Calculated properties

At the r2SCAN with HSE06 band edges level, a vacant beryllium site in monoclinic CuBeGaSe3 (Cm, #8) (remark: further charges may be stable) shows a (-1/-2) charge transition level above the VBM of 0.32 eV and a (-1/-2) charge transition level below the CBM of 1.47 eV.
According to r2SCAN, tetragonal Sc2HfCu (P4/mmm, #123) (+0.5% uniaxial strain along [001]) has a min. optical phonon freq. at Γ (imag. as negative) of 102.6 cm^-1.
At the HSE06 level, ruthenium replacing hafnium in amorphous HfO2 (mean over sites) (remark: this method failed its lab check; a learned potential made the glass) shows an effective U for charge state 0 of 0.98 eV and an effective U for charge state -1 of 0.66 eV.
At the HSE06 level, tetragonal Cd2HgS2Te (I-4m2, #119) shows a min. optical phonon freq. at Γ (imag. as negative) of 37.31 cm^-1.
According to r2SCAN, trigonal BaInFeF6 (P3m1, #156) has a largest local spin magnetic moment μ_spin of 4.143 μB.
At the r2SCAN and r2SCAN+rVV10 level, trigonal Mg4CdSe5 (P3m1, #156) shows an optical dielectric constant of 4.60, an ionic part of the relative permittivity of 2.59, a refractive index n of 2.14, a refractive index anisotropy (Δn) of 0.008, a sub-gap reflectivity R of 0.132 and an electronic polarisability of 34.5 Å³ per formula unit.
At the r2SCAN level, tetragonal RbAuH2 (I4/mcm, #140) shows an electron effective mass in the ab plane of 0.61 m0 and an electron effective mass along c of 0.18 m0.
According to r2SCAN, orthorhombic Nb4P3 (Cmcm, #63) has a ρ × λ (worst axis) of 28.8 ×10⁻¹⁶ Ω m².